First-principles data

Q: What does r2SCAN+rVV10 give for Na3BaSr2BiAs2 [Amm2, #38]?
A: The valence-band separation Ev1 − Ev2 is 0.19 eV.

Task: estimate the r2SCAN result for Sr2PtHfO6 [C2/m].
Answer: valence-band separation Ev1 − Ev2 0.01 eV

Q: What does r2SCAN give for Pb2O3 (lead sesquioxide) [R-3, #148]?
A: The valence-band separation Ev1 − Ev2 is 0.45 eV.

Task: estimate the r2SCAN+rVV10 result for Au3InTiTe4 [P-43m].
Answer: valence-band separation Ev1 − Ev2 0.00 eV

Q: What does r2SCAN give for ilmenite-type lithium tantalate?
A: The valence-band separation Ev1 − Ev2 is 0.08 eV.

Task: estimate the r2SCAN result for La5AlSi2O13 [Pm, #6].
Answer: valence-band separation Ev1 − Ev2 0.26 eV

Task: estimate the r2SCAN result for CsRbBeF4 [P21/m, #11].
Answer: valence-band separation Ev1 − Ev2 0.00 eV

Q: What does r2SCAN give for Fr2HgF4 [I4/mmm, #139]?
A: The valence-band separation Ev1 − Ev2 is 0.03 eV.

Task: estimate the r2SCAN+rVV10 result for K3La2AcSe6 [C2/m, #12].
Answer: valence-band separation Ev1 − Ev2 0.00 eV

Task: estimate the r2SCAN result for Rb2Al2Si3O10 [Fdd2, #43].
Answer: valence-band separation Ev1 − Ev2 0.00 eV

Q: What does r2SCAN+rVV10 give for PbFCl-type strontium fluoroiodide?
A: The valence-band separation Ev1 − Ev2 is 0.00 eV.

Task: estimate the r2SCAN+rVV10 result for PrHI2 [R3m, #160].
Answer: valence-band separation Ev1 − Ev2 0.40 eV